Computed values

We ran vdW-DF2 on TiNiGe (Pnma) and found that its volume of the unit cell (Z = 4) is 179.7 Å³.
When BeGeN<sub>2</sub> (Pna2<sub>1</sub>) is calculated with hybrid DFT (HSE06), the conventional cell volume (16 atoms) is 145.9 Å³.